First-principles data

crystal, symmetry, case, theory, adsorption energy of H by r2SCAN [eV]
CaIrGe3, I4mm, "(001) surface, slab: large", DFT-r2SCAN, -0.657